DFT results

## Au2SnTi [P4/mmm, No. 123]
DFT-r2SCAN results
net moment: 0.00 μB/atom

## CrCs2Cu2S4 [P4_2/mcm, No. 132]
r2SCAN shifted to the HSE06 gap results
calculated onset above band gap: 0.48 eV
onset of direct absorption at 10 per μm: 1.93 eV
direct absorption at 589 nm: 13 per μm
efficiency of an ideal solar cell 0.5 μm thick by direct absorption: 18.1 %

## K2Pt [P6_3/mmc, No. 194]
r2SCAN+rVV10 results
calculated least direct gap: 1.54 eV

## P2S6Ti [R3, No. 146]
r2SCAN with spin–orbit coupling results
r2SCAN gap with the coupling: 1.45 eV

## AuBa6Pt3 [P2_1/m, No. 11]
DFT-r2SCAN results
calculated band gap: 0.00 eV

## SrBi2Ta2O9 [Cmc21], (100) surface, ending in O over Bi, from the bulk band edges
DFT-HSE06 results
surface electron affinity: 2.18 eV
observed: SrBi2Ta2O9 (Cmc21): surface electron affinity 3.4 eV (film, XPS)

## OF2 [Imm2], (001) surface
r2SCAN+rVV10 results
surface energy: 0.11 J/m2

## Hf2NbTe2 [I4/mmm]
r2SCAN+rVV10 results
shear modulus: 38.5 GPa
Young's modulus: 94.7 GPa
Poisson ratio: 0.23
density: 9.75 g/cm³
hydrostatic bulk modulus: 45.8 GPa
universal anisotropy index: 2.6

## Sr4BiAsO [I4mm]
r2SCAN+rVV10 results
vibrational free energy (50 K): 24 meV/atom
vibrational free energy (100 K): 18 meV/atom
vibrational free energy (200 K): -7 meV/atom
vibrational free energy (298 K): -44 meV/atom
vibrational free energy (600 K): -201 meV/atom
vibrational free energy (1000 K): -468 meV/atom

## LaPd2Sb2Sr [P-3m1, No. 164]
r2SCAN+rVV10 results
reflectance (450 nm): 33 %
reflectance (550 nm): 41 %
reflectance (633 nm): 41 %
reflectance (650 nm): 42 %

## CuGa3As2Te2 [P-4m2], +1% biaxial strain in the (110) plane, other dimensions held
DFT-r2SCAN results
lowest optical phonon at the zone centre (negative if imaginary): 50.64 cm⁻¹

## amorphous La2Si2O7, Si antisite on the O site (SiO), averaged over sites
DFT-r2SCAN results
remark: the same calculation in HSE06 failed its lab check; a learned potential made the glass
transition level above valence band (+2/+1): 3.19 eV
transition level above valence band (+1/0): 2.79 eV
transition level above valence band (0/-1): 3.94 eV
transition level above valence band (-1/-2): 3.51 eV
transition level above valence band (+2/0): 2.99 eV
transition level above valence band (0/-2): 3.73 eV

## As4Ba2Rh5 [Fmmm, No. 69]
DFT-r2SCAN results
field gradient Vzz (Ba): 9.54 ×10²¹ V/m²
field gradient's asymmetry (Ba): 0.63
quadrupole coupling size (Ba): 54.4 MHz
highest NQR line (Ba): 29.0 MHz
field gradient Vzz (As): -8.04 ×10²¹ V/m²
field gradient's asymmetry (As): 0.21

## stannite Cu2GeHgS4, Li incorporated on the Hg sublattice (LiHg), at the chemical potential limit most favorable to the defect
r2SCAN with HSE06 band edges results
formation energy with Fermi level at valence band top (charge 0): 0.70 eV
formation energy with Fermi level at valence band top (charge -1): 0.74 eV

## CsHNaP [P3m1, No. 156], at 2 GPa
SG4 results
lowest optical phonon at the zone centre (negative if imaginary): 110.6 cm⁻¹
mean electronic relative permittivity: 5.132
long-wavelength refractive index (mean over directions): 2.265

## NdPdSn [Pnma, No. 62]
DFT-r2SCAN results
field gradient Vzz (Pd): 4.42 ×10²¹ V/m²
field gradient's asymmetry (Pd): 0.52
quadrupole coupling size (Pd): 70.6 MHz
highest NQR line (Pd): 20.2 MHz
field gradient Vzz (Sn): 9.95 ×10²¹ V/m²
field gradient's asymmetry (Sn): 0.06